[measured] Mn3CuN (Pm-3m, Z = 1): volume of the conventional unit cell = 59.59 Å³
[measured] KMnF3 (Pm-3m, 5 atoms per cell): volume of the conventional unit cell = 73.56 Å³